1. yttrium scandium selenide YSc2Se3 in P-3m1: MACE-MPA-0 (machine-learned potential) volume of the unit cell (6 atoms) 129.9 Å³
2. As1 Cu3 S2 Se2 in Cmm2: r2SCAN volume of the unit cell (16 atoms) 316.3 Å³, volume per atom 19.77 Å³
3. Ni3Ga2In in P4/mmm: r2SCAN+rVV10 volume of the unit cell 77.16 Å³, number of formula units Z 1, volume per atom 12.86 Å³
4. Heusler Ni2VAl: PBEsol volume of the unit cell 188.3 Å³, number of formula units Z 4
5. intermetallic TaPd4 in I4/m: MACE-MPA-0 (machine-learned potential) volume of the unit cell 155.7 Å³, number of formula units Z 2
6. PZT 50/50 in Cm: HISS volume of the unit cell 271.7 Å³, number of atoms in the cell 20
7. intermetallic SrMg in Pm-3m: PBE volume of the unit cell 73.26 Å³, number of atoms in the cell 2, volume per atom 36.63 Å³
8. indium aluminum phosphide In3AlP4 in Amm2: PET-MAD-S 1.6 (machine-learned potential) volume of the unit cell 389.4 Å³, number of formula units Z 2
9. Ti2Nb3Ru5 in P4/mmm: SOGGA volume of the unit cell (10 atoms) 147.8 Å³
10. cubic SrWO3: r2SCAN volume of the unit cell (Z = 1) 63.00 Å³
11. magnesium aluminum oxide spinel: PBEsol volume of the unit cell (56 atoms) 532.5 Å³
12. chromium rhenium fluoride CrReF7 in C2221: r2SCAN+U+rVV10 volume of the unit cell (36 atoms) 426.6 Å³